DFT results

[r2SCAN] NiRu₄P₃ (P6₃mc): unscreened plasma energy of the conduction electrons = 4.37 eV, smallest principal Drude plasma energy ħω_p = 3.24 eV, ħω of the lowest plasmon = 22.83 eV, opaque-surface solar absorptance α_sol = 44 %, VLT (10 nm film) = 26 %, width of the hyperbolic region = 0.00 eV
[r2SCAN] Sr₂RhPd₄Sb₃ (P-4m2): unscreened plasma energy of the conduction electrons = 3.75 eV, smallest principal Drude plasma energy ħω_p = 2.19 eV, ħω of the lowest plasmon = 13.03 eV, LSPR quality factor −ε′/ε″ (λ = 633 nm) = 0.64, opaque-surface solar absorptance α_sol = 42 %, VLT (10 nm film) = 45 %
[r2SCAN] TiTa₂Ge₂ (P4/mbm): unscreened plasma energy of the conduction electrons = 2.51 eV, smallest principal Drude plasma energy ħω_p = 2.41 eV, ħω of the lowest plasmon = 19.99 eV, LSPR quality factor −ε′/ε″ (λ = 633 nm) = 0.01, opaque-surface solar absorptance α_sol = 44 %, VLT (10 nm film) = 24 %
[r2SCAN] Ni₂PdGa (P4/mmm): unscreened plasma energy of the conduction electrons = 4.34 eV, smallest principal Drude plasma energy ħω_p = 4.06 eV, ħω of the lowest plasmon = 15.75 eV, LSPR quality factor −ε′/ε″ (λ = 633 nm) = 0.49, opaque-surface solar absorptance α_sol = 34 %, VLT (10 nm film) = 18 %
[r2SCAN] Hf₂AuAl₃ (R-3m): unscreened plasma energy of the conduction electrons = 3.84 eV, smallest principal Drude plasma energy ħω_p = 3.72 eV, ħω of the lowest plasmon = 17.48 eV, opaque-surface solar absorptance α_sol = 44 %, VLT (10 nm film) = 22 %, width of the hyperbolic region = 0.00 eV
[r2SCAN] Ba2Ga2Al (C2/m): unscreened plasma energy of the conduction electrons = 1.79 eV, smallest principal Drude plasma energy ħω_p = 1.59 eV, ħω of the lowest plasmon = 10.48 eV, opaque-surface solar absorptance α_sol = 47 %, VLT (10 nm film) = 21 %, width of the hyperbolic region = 0.00 eV
[r2SCAN] Pt₂As (C2/m): unscreened plasma energy of the conduction electrons = 5.23 eV, smallest principal Drude plasma energy ħω_p = 4.14 eV, ħω of the lowest plasmon = 19.45 eV, LSPR quality factor −ε′/ε″ (λ = 633 nm) = 0.28, opaque-surface solar absorptance α_sol = 37 %, VLT (10 nm film) = 25 %
[r2SCAN] Ta₃V₈Ir (R3m): unscreened plasma energy of the conduction electrons = 3.35 eV, smallest principal Drude plasma energy ħω_p = 3.23 eV, ħω of the lowest plasmon = 21.29 eV, opaque-surface solar absorptance α_sol = 38 %, VLT (10 nm film) = 13 %, width of the hyperbolic region = 0.00 eV
[r2SCAN] Ba₅MgIn₄ (P4/mmm): unscreened plasma energy of the conduction electrons = 3.51 eV, smallest principal Drude plasma energy ħω_p = 2.38 eV, ħω of the lowest plasmon = 8.98 eV, LSPR quality factor −ε′/ε″ (λ = 633 nm) = 0.61, opaque-surface solar absorptance α_sol = 38 %, VLT (10 nm film) = 36 %
[r2SCAN] La₈RuPd₂C (P2/m): unscreened plasma energy of the conduction electrons = 1.96 eV, smallest principal Drude plasma energy ħω_p = 1.49 eV, ħω of the lowest plasmon = 10.55 eV, opaque-surface solar absorptance α_sol = 45 %, VLT (10 nm film) = 29 %, width of the hyperbolic region = 0.00 eV
[r2SCAN] DyFe₂Si₂ (I4/mmm): unscreened plasma energy of the conduction electrons = 3.98 eV, smallest principal Drude plasma energy ħω_p = 3.51 eV, ħω of the lowest plasmon = 17.03 eV, opaque-surface solar absorptance α_sol = 47 %, VLT (10 nm film) = 32 %, width of the hyperbolic region = 0.00 eV
[r2SCAN] Ba₂Pt₆GeSb (R-3m): unscreened plasma energy of the conduction electrons = 3.39 eV, smallest principal Drude plasma energy ħω_p = 2.13 eV, ħω of the lowest plasmon = 10.62 eV, opaque-surface solar absorptance α_sol = 48 %, VLT (10 nm film) = 30 %, width of the hyperbolic region = 0.00 eV
[r2SCAN] TaW₂Mo (Immm): unscreened plasma energy of the conduction electrons = 6.84 eV, smallest principal Drude plasma energy ħω_p = 6.70 eV, ħω of the lowest plasmon = 10.48 eV, LSPR quality factor −ε′/ε″ (λ = 633 nm) = 0.05, opaque-surface solar absorptance α_sol = 37 %, VLT (10 nm film) = 19 %
[r2SCAN] LaScP (P4/nmm): unscreened plasma energy of the conduction electrons = 2.23 eV, smallest principal Drude plasma energy ħω_p = 1.92 eV, ħω of the lowest plasmon = 14.29 eV, opaque-surface solar absorptance α_sol = 56 %, VLT (10 nm film) = 41 %, width of the hyperbolic region = 0.00 eV
[r2SCAN] VFeIrZn (F-43m): unscreened plasma energy of the conduction electrons = 2.21 eV, ħω of the lowest plasmon = 15.68 eV, opaque-surface solar absorptance α_sol = 40 %, VLT (10 nm film) = 15 %, average interband contribution to Im(ε) in the 800–2500 nm range = 47
[r2SCAN] RhPd2Sb4 (C2/m): unscreened plasma energy of the conduction electrons = 4.88 eV, smallest principal Drude plasma energy ħω_p = 3.60 eV, ħω of the lowest plasmon = 16.79 eV, LSPR quality factor −ε′/ε″ (λ = 633 nm) = 0.25, opaque-surface solar absorptance α_sol = 37 %, VLT (10 nm film) = 22 %
[r2SCAN] Mg₂CrTiN₄ (P2/m): unscreened plasma energy of the conduction electrons = 1.65 eV, smallest principal Drude plasma energy ħω_p = 0.73 eV, ħω of the lowest plasmon = 9.72 eV, opaque-surface solar absorptance α_sol = 69 %, VLT (10 nm film) = 58 %, width of the hyperbolic region = 0.23 eV
[r2SCAN] Mg2PdAu5 (Pbam): unscreened plasma energy of the conduction electrons = 5.73 eV, smallest principal Drude plasma energy ħω_p = 5.34 eV, LSPR quality factor −ε′/ε″ (λ = 633 nm) = 1.0, opaque-surface solar absorptance α_sol = 28 %, VLT (10 nm film) = 36 %, width of the hyperbolic region = 0.00 eV
[r2SCAN] Mg6Zn6In (Immm): unscreened plasma energy of the conduction electrons = 7.04 eV, smallest principal Drude plasma energy ħω_p = 6.62 eV, ħω of the lowest plasmon = 11.77 eV, LSPR quality factor −ε′/ε″ (λ = 633 nm) = 2.1, opaque-surface solar absorptance α_sol = 13 %, VLT (10 nm film) = 17 %
[r2SCAN] Sr2InAl7 (P-4m2): unscreened plasma energy of the conduction electrons = 4.27 eV, smallest principal Drude plasma energy ħω_p = 2.04 eV, ħω of the lowest plasmon = 12.49 eV, opaque-surface solar absorptance α_sol = 39 %, VLT (10 nm film) = 13 %, width of the hyperbolic region = 0.27 eV
[r2SCAN] Mg₄Pt₅Cu (P4/mmm): unscreened plasma energy of the conduction electrons = 6.71 eV, smallest principal Drude plasma energy ħω_p = 6.54 eV, ħω of the lowest plasmon = 15.52 eV, LSPR quality factor −ε′/ε″ (λ = 633 nm) = 0.39, opaque-surface solar absorptance α_sol = 33 %, VLT (10 nm film) = 25 %
[r2SCAN] LaPtAlGe₂ (I4mm): unscreened plasma energy of the conduction electrons = 5.01 eV, smallest principal Drude plasma energy ħω_p = 4.09 eV, ħω of the lowest plasmon = 15.07 eV, LSPR quality factor −ε′/ε″ (λ = 633 nm) = 0.13, opaque-surface solar absorptance α_sol = 42 %, VLT (10 nm film) = 23 %
[r2SCAN] Zr4SbAsP2 (P-6m2): unscreened plasma energy of the conduction electrons = 2.54 eV, smallest principal Drude plasma energy ħω_p = 1.85 eV, ħω of the lowest plasmon = 18.26 eV, opaque-surface solar absorptance α_sol = 47 %, VLT (10 nm film) = 26 %, width of the hyperbolic region = 0.00 eV
[r2SCAN] ScTiPt₆ (P4/mmm): unscreened plasma energy of the conduction electrons = 3.64 eV, smallest principal Drude plasma energy ħω_p = 3.56 eV, ħω of the lowest plasmon = 11.54 eV, opaque-surface solar absorptance α_sol = 41 %, VLT (10 nm film) = 9 %, width of the hyperbolic region = 0.00 eV
[r2SCAN] ZrZnIn (P6₃/mmc): unscreened plasma energy of the conduction electrons = 3.52 eV, smallest principal Drude plasma energy ħω_p = 2.27 eV, ħω of the lowest plasmon = 14.27 eV, opaque-surface solar absorptance α_sol = 49 %, VLT (10 nm film) = 28 %, width of the hyperbolic region = 0.00 eV
[r2SCAN] CuAu6Sb (P4/mmm): unscreened plasma energy of the conduction electrons = 6.00 eV, LSPR quality factor −ε′/ε″ (λ = 633 nm) = 0.99, opaque-surface solar absorptance α_sol = 27 %, VLT (10 nm film) = 31 %, width of the hyperbolic region = 0.00 eV, average interband contribution to Im(ε) in the 800–2500 nm range = 57
[r2SCAN] TaNb₆W (P4/mmm): unscreened plasma energy of the conduction electrons = 8.13 eV, ħω of the lowest plasmon = 11.36 eV, LSPR quality factor −ε′/ε″ (λ = 633 nm) = 0.06, opaque-surface solar absorptance α_sol = 32 %, VLT (10 nm film) = 22 %, width of the hyperbolic region = 0.00 eV
[r2SCAN] Li₂IrPdN (P4/mmm): unscreened plasma energy of the conduction electrons = 6.34 eV, smallest principal Drude plasma energy ħω_p = 5.19 eV, ħω of the lowest plasmon = 10.52 eV, interband absorption edge = 0.48 eV, opaque-surface solar absorptance α_sol = 37 %, VLT (10 nm film) = 19 %
[r2SCAN] RhPt₂Cu (I4/mmm): unscreened plasma energy of the conduction electrons = 4.81 eV, smallest principal Drude plasma energy ħω_p = 3.36 eV, LSPR quality factor −ε′/ε″ (λ = 633 nm) = 0.70, opaque-surface solar absorptance α_sol = 27 %, VLT (10 nm film) = 13 %, width of the hyperbolic region = 0.00 eV
[r2SCAN] Y₂IrSn₄ (Amm2): unscreened plasma energy of the conduction electrons = 3.62 eV, smallest principal Drude plasma energy ħω_p = 2.40 eV, ħω of the lowest plasmon = 13.75 eV, opaque-surface solar absorptance α_sol = 46 %, VLT (10 nm film) = 22 %, width of the hyperbolic region = 0.00 eV
[r2SCAN] Sc5Ru4Pt (P4/mmm): unscreened plasma energy of the conduction electrons = 5.83 eV, smallest principal Drude plasma energy ħω_p = 5.62 eV, ħω of the lowest plasmon = 11.30 eV, opaque-surface solar absorptance α_sol = 41 %, VLT (10 nm film) = 34 %, width of the hyperbolic region = 0.00 eV
[r2SCAN] ordered ScMg₂.₅Zn₀.₅ (Amm2): unscreened plasma energy of the conduction electrons = 3.99 eV, smallest principal Drude plasma energy ħω_p = 3.66 eV, ħω of the lowest plasmon = 11.81 eV, LSPR quality factor −ε′/ε″ (λ = 633 nm) = 0.52, opaque-surface solar absorptance α_sol = 36 %, VLT (10 nm film) = 30 %